{"formula": "SiSn", "sg": "C2/c, monoclinic", "xc": "GFN1-xTB (tight binding)", "volume of the unit cell [Å³]": 427.4, "number of atoms in the cell": 16, "volume per atom [Å³]": 26.71}
{"formula": "rock-salt ZnO", "sg": "Fm-3m, cubic", "xc": "MACE-MPA-0 (machine-learned potential)", "volume of the unit cell [Å³]": 81.43, "number of formula units Z": 4, "volume per atom [Å³]": 10.18}
{"formula": "Cu2Al2SeTe3", "sg": "Cm", "xc": "r²SCAN", "volume of the unit cell [Å³]": 830.6, "number of formula units Z": 4, "volume per atom [Å³]": 25.96}
{"formula": "YGe3", "sg": "Cmcm, orthorhombic", "xc": "PBEsol", "volume of the unit cell [Å³]": 320.3, "number of atoms in the cell": 16}
{"formula": "Gd3Cu8In", "sg": "P63/mmc", "xc": "PBE+U", "volume of the unit cell [Å³]": 421.9, "number of formula units Z": 2}
{"formula": "RhAl8", "sg": "I4/mmm, tetragonal", "xc": "r²SCAN", "volume of the unit cell (Z = 2) [Å³]": 275.0}
{"formula": "Al2SeS", "sg": "P-6m2, hexagonal", "xc": "PET-OMAD-S+D3(BJ) (machine-learned potential)", "volume of the unit cell (8 atoms) [Å³]": 175.4, "volume per atom [Å³]": 21.93}
{"formula": "MgZrO3", "sg": "R-3", "xc": "HSE06", "volume of the unit cell (hexagonal axes) [Å³]": 346.9, "number of formula units Z": 6}
{"formula": "In3AsSb2", "sg": "I-4m2, tetragonal", "xc": "r²SCAN", "volume of the unit cell [Å³]": 395.2, "number of atoms in the cell": 12}
{"formula": "Hf2SnO6", "sg": "P21/c, monoclinic", "xc": "r²SCAN", "volume of the unit cell (18 atoms) [Å³]": 219.4}
{"formula": "Sr2Bi2O2Te3", "sg": "C2/m", "xc": "r2SCAN+D4", "volume of the unit cell (Z = 2) [Å³]": 506.4}
{"formula": "UB2", "sg": "P6/mmm", "xc": "LAK", "volume of the unit cell [Å³]": 34.26, "number of atoms in the cell": 3}
{"formula": "LaScTiIr2", "sg": "I-4m2, tetragonal", "xc": "PBEsol", "volume of the unit cell (10 atoms) [Å³]": 204.1, "volume per atom [Å³]": 20.41}
{"formula": "Heusler Ni2VGa", "xc": "BEEF-vdW", "volume of the unit cell [Å³]": 198.2, "number of atoms in the cell": 16, "volume per atom [Å³]": 12.39}
{"formula": "Mg3Zn3GeO8", "sg": "C2/m, monoclinic", "xc": "r²SCAN", "volume of the unit cell (30 atoms) [Å³]": 301.1, "volume per atom [Å³]": 10.04}
{"formula": "ThCu3", "sg": "P63/mmc, hexagonal", "xc": "r²SCAN", "volume of the unit cell [Å³]": 142.6, "number of formula units Z": 2}
{"formula": "LaSc2Ge3", "sg": "Pnma, orthorhombic", "xc": "r²SCAN", "volume of the unit cell [Å³]": 537.4, "number of formula units Z": 4}
{"formula": "KNaGa2Te4", "sg": "I422, tetragonal", "xc": "MACE-MPA-0 (machine-learned potential)", "volume of the unit cell [Å³]": 509.1, "number of formula units Z": 2, "volume per atom [Å³]": 31.82}
{"formula": "SrAg2F8", "sg": "P4/mcc", "xc": "r²SCAN", "volume of the unit cell (Z = 2) [Å³]": 360.8}
{"formula": "Zr2NiAs4", "sg": "P-4m2", "xc": "PBEsol", "volume of the unit cell [Å³]": 122.4, "number of atoms in the cell": 7}
{"formula": "CdHgZn2Se4", "sg": "Pm, monoclinic", "xc": "MACE-MPA-0+D3(BJ) (machine-learned potential)", "volume of the unit cell (8 atoms) [Å³]": 206.8}
{"formula": "Cs2NaBiCl6", "sg": "Fm-3m, cubic", "xc": "r2SCAN+rVV10", "volume of the unit cell [Å³]": 1248, "number of atoms in the cell": 40, "volume per atom [Å³]": 31.21}
{"formula": "HfZrGa", "sg": "P63/mmc, hexagonal", "xc": "BEEF-vdW", "volume of the unit cell [Å³]": 119.0, "number of atoms in the cell": 6}
{"formula": "TaBS", "sg": "R-3m, rhombohedral", "xc": "BEEF-vdW", "volume of the unit cell (hexagonal axes) [Å³]": 265.3, "number of atoms in the cell": 18}